compound & symmetry & theory & result \\
\hline
Pt$_2$NiFe & P4/mmm & PET-OMat-S (machine-learned potential) & unit cell volume (4 atoms) 52.79 Å³; volume per atom 13.20 Å³ \\
SnCSi6 & Pm & MACE-MPA-0 (machine-learned potential) & unit cell volume (8 atoms) 149.7 Å³ \\
NdHg & Pm-3m & DFT (r2SCAN) & unit cell volume 55.42 Å³; number of atoms in the cell 2 \\
Pb$_3$CoLa$_5$ & P6$_3$/mcm & DFT (PBE) & unit cell volume 578.2 Å³; number of atoms in the cell 18 \\
CoFe & P6$_3$/mmc & DFT (r2SCAN) & unit cell volume (4 atoms) 46.20 Å³; volume per atom 11.55 Å³ \\
Au$_2$O$_3$ & Fdd2 & DFT (r2SCAN) & unit cell volume 531.2 Å³; number of formula units Z 8 \\
Ni$_2$PtPd & P4/mmm & hybrid DFT (HSE06) & unit cell volume (4 atoms) 54.25 Å³; volume per atom 13.56 Å³ \\
Li$_2$NaBrI$_2$ & I4/mmm & DFT (r2SCAN) & unit cell volume 325.4 Å³; number of atoms in the cell 12 \\
tetragonal CsAuI3 perovskite & I4/mmm & DFT (PBE) & unit cell volume (Z = 4) 895.8 Å³; volume per atom 44.79 Å³ \\
Sc$_{15}$Bi$_{16}$LaO$_{48}$ & R3 & r2SCANh & unit cell volume (hexagonal axes) 3370 Å³; number of formula units Z 3 \\
Au$_7$Ir & Fm$\bar{3}$m & hybrid DFT (HSE06) & unit cell volume (Z = 4) 544.6 Å³ \\
GdPd & Cmcm & DFT (PBE) & unit cell volume 186.0 Å³; number of formula units Z 4 \\